Computed values

r2SCAN meta-GGA gives Ba2YScO5 (space group Cmc21, No. 36) (remark: signs depend on the cell's orientation) an electrons' part of the Pockels coefficient (r13) of 0.71 pm/V, an electrons' part of the Pockels coefficient (r42) of 0.15 pm/V, an electrons' part of the Pockels coefficient (r23) of 0.14 pm/V, an electrons' part of the Pockels coefficient (r51) of 0.75 pm/V and an electrons' part of the Pockels coefficient (r33) of -0.33 pm/V. r2SCAN meta-GGA predicts that Ca4ZnO5 (space group I4) (remark: signs depend on the cell's orientation) has an electrons' part of the Pockels coefficient (r33) of -0.96 pm/V, an electrons' part of the Pockels coefficient (r51) of 0.06 pm/V, an electrons' part of the Pockels coefficient (r41) of 0.00 pm/V and an electrons' part of the Pockels coefficient (r13) of 0.06 pm/V. r2SCAN meta-GGA gives BeGeN2 (space group Pna21, No. 33) (remark: signs depend on the cell's orientation) an electrons' part of the Pockels coefficient (r33) of -0.49 pm/V, an electrons' part of the Pockels coefficient (r13) of 0.34 pm/V, an electrons' part of the Pockels coefficient (r23) of 0.33 pm/V, an electrons' part of the Pockels coefficient (r42) of 0.31 pm/V and an electrons' part of the Pockels coefficient (r51) of 0.33 pm/V. r2SCAN meta-GGA gives CaB2C6 (space group Fmm2, No. 42) (remark: signs depend on the cell's orientation) an electrons' part of the Pockels coefficient (r33) of 13.3 pm/V, an electrons' part of the Pockels coefficient (r51) of -11.2 pm/V, an electrons' part of the Pockels coefficient (r13) of -10.3 pm/V, an electrons' part of the Pockels coefficient (r23) of 1.34 pm/V and an electrons' part of the Pockels coefficient (r42) of 0.37 pm/V. r2SCAN meta-GGA gives KCd(CO3)F (space group P-6c2, No. 188) (remark: signs depend on the cell's orientation) an electrons' part of the Pockels coefficient (r22) of -1.63 pm/V. r2SCAN meta-GGA gives gittinsite (CaZrSi2O7) (remark: signs depend on the cell's orientation) an electrons' part of the Pockels coefficient (r41) of 0.52 pm/V, an electrons' part of the Pockels coefficient (r43) of -0.34 pm/V, an electrons' part of the Pockels coefficient (r32) of -0.36 pm/V, an electrons' part of the Pockels coefficient (r63) of 0.51 pm/V, an electrons' part of the Pockels coefficient (r52) of 0.53 pm/V and an electrons' part of the Pockels coefficient (r22) of 0.53 pm/V.